DFT results

According to PBE, FeCo2Ni in R-3m (remark: another spin order may be lower) has a magnetic moment of 6.40 μB/formula unit.